We ran r2SCAN+rVV10 with HSE06 band edges on Au(111) (Fm-3m) on a SnWO4(010) (Pnna) substrate (remark: this method failed a lab check: a barrier's change between two metals on one substrate) and found that its φ_Bn is 0.327 eV and its φ_Bp is 1.45 eV. When a TaSi2/CdS(000-1) Schottky contact is calculated with r2SCAN with HSE06 band edges (remark: this method failed a lab check: a barrier's change between two contacts on one III–V crystal; this method failed a lab check: a barrier's change between two nitrides or other such compounds on Si or Ge), the φ_Bn is 0.20 eV and the φ_Bp is 1.97 eV. When the Pd(001)/BaO-terminated BaZrO3(001) (cubic perovskite type) interface is calculated with r2SCAN+rVV10 with HSE06 band edges, the φ_Bn is 2.28 eV. We ran r2SCAN with HSE06 band edges on a Zr5Ge3/SiGe(100) Schottky contact and found that its φ_Bn is 0.47 eV and its φ_Bp is 0.57 eV.